NaBaAlH6 (No. 216) by r2SCAN meta-GGA => unit cell volume (36 atoms) 491.8 Å³
Ni2ZnSb (No. 225) by SCAN => cell volume 214.8 Å³, number of atoms in the cell 16, volume per atom 13.43 Å³
IrO2 (No. 136) by PET-OMat-S (machine-learned potential) => unit-cell volume (Z = 2) 65.82 Å³, volume per atom 10.97 Å³
Sr2InTaO6 (No. 87) by r2SCAN meta-GGA => conventional cell volume (20 atoms) 268.6 Å³, volume per atom 13.43 Å³
Al2TaNbO8 (No. 3) by r2SCAN meta-GGA => volume of the conventional unit cell 120.5 Å³, number of formula units Z 1, volume per atom 10.04 Å³
Cs4Fe2Ga3Cr3O16 (No. 81) by r²SCAN+U => unit cell volume 543.8 Å³, number of formula units Z 1
Li3SbO4 (No. 13) by DFT (PBEsol) => unit cell volume (16 atoms) 151.5 Å³
LaAuIn (No. 189) by PET-OMat-S (machine-learned potential) => unit cell volume (9 atoms) 232.7 Å³
KMgAs (No. 129) by r²SCAN+rVV10 => cell volume 158.0 Å³, number of formula units Z 2
Au2Ag (No. 63) by DFT (PBEsol) => unit cell volume (Z = 4) 202.4 Å³, volume per atom 16.86 Å³
ScPaHf23Si7O64 (No. 1) by r2SCAN meta-GGA => conventional cell volume 1029 Å³, number of formula units Z 1
TiMoN2 (No. 59) by HSE06 hybrid DFT => unit cell volume (Z = 2) 75.68 Å³